Computed values

| formula | symmetry | method | result |
|---|---|---|---|
| Zr$_{3}$Zn$_{5}$ | #65 | r2SCAN | energy above hull (E$_{hull}$) 106 meV per atom; cohesive energy of the solid 3.31 eV per atom; density of states at the Fermi energy 0.38 per eV per atom; unrenormalized Sommerfeld coefficient γ$_{0}$ 7.20 mJ/(mol K²); crystal density 7.16 g/cm3 |
| MgHg$_{3}$Se$_{4}$ | #121 | r2SCAN+rVV10 | heat capacity at constant volume (50 K) 95.2 J/(mol K); heat capacity at constant volume (100 K) 148.8 J/(mol K); heat capacity at constant volume (200 K) 182.4 J/(mol K); heat capacity at constant volume (298 K) 191.2 J/(mol K); heat capacity at constant volume (600 K) 197.6 J/(mol K); heat capacity at constant volume (1000 K) 198.4 J/(mol K) |